DFT results

r2SCAN run on HfZr3O8 (No. 2), He_{i} center finished: change in total cell magnetisation on addition of one helium atom = 0.00 μ_B